Computed values

When Ca2RhAgN (P4/mmm) is calculated with r²SCAN, the convex hull distance ΔE_hull is 10 meV/atom, the cohesion energy is 4.06 eV per atom, the electronic DOS g(EF) is 0.39 per eV per atom, the bare Sommerfeld coefficient is 4.55 mJ/(mol K²) and the density is 5.29 g/cm³. When TiHg (P4/mmm) is calculated with r²SCAN, the convex hull distance ΔE_hull is 0.0 meV/atom, the cohesion energy is 2.70 eV per atom, the electronic DOS g(EF) is 0.67 per eV per atom, the bare Sommerfeld coefficient is 3.16 mJ/(mol K²), the density is 11.09 g/cm³ and the ΔEf with SOC is -0.197 eV per atom. When Sc2NiAs2 (P63mc) is calculated with r²SCAN, the convex hull distance ΔE_hull is 10 meV/atom, the cohesion energy is 4.97 eV per atom, the electronic DOS g(EF) is 0.11 per eV per atom, the bare Sommerfeld coefficient is 1.30 mJ/(mol K²) and the density is 5.66 g/cm³. When ZrPd3Ge2 (Pmc2_1) is calculated with r²SCAN, the convex hull distance ΔE_hull is 97 meV/atom, the cohesion energy is 4.93 eV per atom, the electronic DOS g(EF) is 0.56 per eV per atom, the bare Sommerfeld coefficient is 7.92 mJ/(mol K²) and the density is 9.34 g/cm³. When CaPdGa11 (C2/m) is calculated with r²SCAN, the convex hull distance ΔE_hull is 135 meV/atom, the cohesion energy is 3.02 eV per atom, the electronic DOS g(EF) is 0.31 per eV per atom, the bare Sommerfeld coefficient is 9.4 mJ/(mol K²) and the density is 6.36 g/cm³. When La3Fe2Sn7 (Cmmm) is calculated with r²SCAN, the convex hull distance ΔE_hull is 74 meV/atom, the cohesion energy is 4.14 eV per atom, the electronic DOS g(EF) is 0.55 per eV per atom, the bare Sommerfeld coefficient is 15.5 mJ/(mol K²), the density is 7.34 g/cm³ and the ΔEf with SOC is -0.483 eV per atom. We ran r²SCAN on NbFeAl2 (P4/mmm) and found that its convex hull distance ΔE_hull is 103 meV/atom, its cohesion energy is 4.85 eV per atom, its electronic DOS g(EF) is 0.48 per eV per atom, its bare Sommerfeld coefficient is 4.48 mJ/(mol K²) and its density is 5.91 g/cm³. We ran r²SCAN on Ca12AgZn6 (Im-3) and found that its convex hull distance ΔE_hull is 51 meV/atom, its cohesion energy is 2.08 eV per atom, its electronic DOS g(EF) is 0.76 per eV per atom, its bare Sommerfeld coefficient is 34.2 mJ/(mol K²) and its density is 2.83 g/cm³. When CeFeSiN (P4/nmm) is calculated with r²SCAN, the convex hull distance ΔE_hull is 0.0 meV/atom, the cohesion energy is 5.56 eV per atom, the electronic DOS g(EF) is 0.72 per eV per atom, the bare Sommerfeld coefficient is 6.76 mJ/(mol K²) and the density is 6.64 g/cm³. We ran r²SCAN on Hf3Ti3GaSb2 (P-62m) and found that its convex hull distance ΔE_hull is 0.0 meV/atom, its cohesion energy is 5.17 eV per atom, its electronic DOS g(EF) is 0.27 per eV per atom, its bare Sommerfeld coefficient is 5.76 mJ/(mol K²), its density is 9.41 g/cm³ and its ΔEf with SOC is -0.609 eV per atom. When Sr3Mg7In4 (C2/m) is calculated with r²SCAN, the convex hull distance ΔE_hull is 7 meV/atom, the cohesion energy is 2.24 eV per atom, the electronic DOS g(EF) is 0.45 per eV per atom, the bare Sommerfeld coefficient is 14.8 mJ/(mol K²) and the density is 3.80 g/cm³. We ran r²SCAN on Co2Ni5Ir (Immm) and found that its convex hull distance ΔE_hull is 92 meV/atom, its cohesion energy is 4.91 eV per atom, its electronic DOS g(EF) is 1.12 per eV per atom, its bare Sommerfeld coefficient is 21.04 mJ/(mol K²), its density is 11.19 g/cm³ and its ΔEf with SOC is 0.070 eV per atom. When AlSnPo (R-3m) is calculated with r²SCAN+rVV10, the convex hull distance ΔE_hull is 23 meV/atom, the cohesion energy is 3.35 eV per atom, the electronic DOS g(EF) is 0.007 per eV per atom, the bare Sommerfeld coefficient is 0.051 mJ/(mol K²), the density is 5.75 g/cm³ and the ΔEf with SOC is -0.066 eV per atom. When Sr3Ni2Cu4P6 (Immm) is calculated with r²SCAN, the convex hull distance ΔE_hull is 41 meV/atom, the cohesion energy is 4.08 eV per atom, the electronic DOS g(EF) is 0.37 per eV per atom, the bare Sommerfeld coefficient is 13.1 mJ/(mol K²) and the density is 5.42 g/cm³. We ran r²SCAN on BaPd2Ga2 (I4/mmm) and found that its convex hull distance ΔE_hull is 96 meV/atom, its cohesion energy is 3.83 eV per atom, its electronic DOS g(EF) is 0.55 per eV per atom, its bare Sommerfeld coefficient is 6.45 mJ/(mol K²) and its density is 7.50 g/cm³. We ran r²SCAN on Y3Rh7P4 (C2/m) and found that its convex hull distance ΔE_hull is 10 meV/atom, its cohesion energy is 5.74 eV per atom, its electronic DOS g(EF) is 0.59 per eV per atom, its bare Sommerfeld coefficient is 19.3 mJ/(mol K²) and its density is 8.39 g/cm³. When Mo4CrSi3 (I4/mcm) is calculated with r²SCAN, the convex hull distance ΔE_hull is 0.0 meV/atom, the cohesion energy is 5.40 eV per atom, the electronic DOS g(EF) is 0.45 per eV per atom, the bare Sommerfeld coefficient is 8.56 mJ/(mol K²) and the density is 7.80 g/cm³. We ran r²SCAN on La4Ge2C (Cmce) and found that its convex hull distance ΔE_hull is 91 meV/atom, its cohesion energy is 5.10 eV per atom, its electronic DOS g(EF) is 0.08 per eV per atom, its bare Sommerfeld coefficient is 1.26 mJ/(mol K²) and its density is 5.84 g/cm³. We ran r²SCAN on TiNiPt2 (P4/mmm) and found that its convex hull distance ΔE_hull is 0.0 meV/atom, its cohesion energy is 6.00 eV per atom, its electronic DOS g(EF) is 0.15 per eV per atom, its bare Sommerfeld coefficient is 1.40 mJ/(mol K²), its density is 14.83 g/cm³ and its ΔEf with SOC is -0.811 eV per atom. When TmNi2P2 (I4/mmm) is calculated with r²SCAN, the convex hull distance ΔE_hull is 0.0 meV/atom, the electronic DOS g(EF) is 0.28 per eV per atom, the bare Sommerfeld coefficient is 3.25 mJ/(mol K²) and the density is 8.53 g/cm³. We ran r²SCAN on Ba3Zn2Ga3 (Cmcm) and found that its convex hull distance ΔE_hull is 50 meV/atom, its cohesion energy is 2.58 eV per atom, its electronic DOS g(EF) is 0.56 per eV per atom, its bare Sommerfeld coefficient is 10.56 mJ/(mol K²) and its density is 5.45 g/cm³. We ran r²SCAN on LaY6Ni3 (Cmc21) and found that its convex hull distance ΔE_hull is 53 meV/atom, its cohesion energy is 4.44 eV per atom, its electronic DOS g(EF) is 0.77 per eV per atom, its bare Sommerfeld coefficient is 18.1 mJ/(mol K²) and its density is 5.48 g/cm³. When Co3Zn5 (Fmmm) is calculated with r²SCAN, the convex hull distance ΔE_hull is 69 meV/atom, the cohesion energy is 2.69 eV per atom, the electronic DOS g(EF) is 0.43 per eV per atom, the bare Sommerfeld coefficient is 8.08 mJ/(mol K²) and the density is 8.48 g/cm³. We ran r²SCAN on ZrTi2Pd4As4 (Pm) and found that its convex hull distance ΔE_hull is 12 meV/atom, its cohesion energy is 4.70 eV per atom, its electronic DOS g(EF) is 0.15 per eV per atom, its bare Sommerfeld coefficient is 4.0 mJ/(mol K²) and its density is 8.01 g/cm³. We ran r²SCAN on SmIr3B2 (P6/mmm) (remark: 4f levels left out) and found that its convex hull distance ΔE_hull is 20 meV/atom, its electronic DOS g(EF) is 0.29 per eV per atom, its bare Sommerfeld coefficient is 4.08 mJ/(mol K²), its density is 15.29 g/cm³ and its ΔEf with SOC is -0.721 eV per atom. When NiBiAs (P21/c) is calculated with r²SCAN, the convex hull distance ΔE_hull is 83 meV/atom, the cohesion energy is 3.39 eV per atom, the electronic DOS g(EF) is 0.43 per eV per atom, the bare Sommerfeld coefficient is 3.03 mJ/(mol K²), the density is 9.59 g/cm³ and the ΔEf with SOC is -0.085 eV per atom. We ran r²SCAN on Ba5Pt2Sn (I4/mcm) and found that its convex hull distance ΔE_hull is 23 meV/atom, its cohesion energy is 3.86 eV per atom, its electronic DOS g(EF) is 0.78 per eV per atom, its bare Sommerfeld coefficient is 14.72 mJ/(mol K²), its density is 6.71 g/cm³ and its ΔEf with SOC is -0.732 eV per atom. We ran r²SCAN on SrIn5 (P6/mmm) and found that its convex hull distance ΔE_hull is 42 meV/atom, its cohesion energy is 2.60 eV per atom, its electronic DOS g(EF) is 0.47 per eV per atom, its bare Sommerfeld coefficient is 6.60 mJ/(mol K²) and its density is 6.59 g/cm³. When Nb4SnC2Sb (P-6m2) is calculated with r²SCAN, the convex hull distance ΔE_hull is 35 meV/atom, the cohesion energy is 6.32 eV per atom, the electronic DOS g(EF) is 0.53 per eV per atom, the bare Sommerfeld coefficient is 10.00 mJ/(mol K²), the density is 8.29 g/cm³ and the ΔEf with SOC is -0.478 eV per atom. When Mg2Pd3Sn2 (R3m) is calculated with r²SCAN, the convex hull distance ΔE_hull is 0.0 meV/atom, the cohesion energy is 3.82 eV per atom, the electronic DOS g(EF) is 0.37 per eV per atom, the bare Sommerfeld coefficient is 6.16 mJ/(mol K²), the density is 7.80 g/cm³ and the ΔEf with SOC is -0.635 eV per atom. When Ti3Rh4Cu (P4/mmm) is calculated with r²SCAN, the convex hull distance ΔE_hull is 28 meV/atom, the cohesion energy is 5.69 eV per atom, the electronic DOS g(EF) is 0.65 per eV per atom, the bare Sommerfeld coefficient is 12.32 mJ/(mol K²) and the density is 9.09 g/cm³. When HfCuZn (Immm) is calculated with r²SCAN, the convex hull distance ΔE_hull is 68 meV/atom, the cohesion energy is 4.10 eV per atom, the electronic DOS g(EF) is 0.70 per eV per atom, the bare Sommerfeld coefficient is 4.95 mJ/(mol K²), the density is 10.88 g/cm³ and the ΔEf with SOC is -0.187 eV per atom.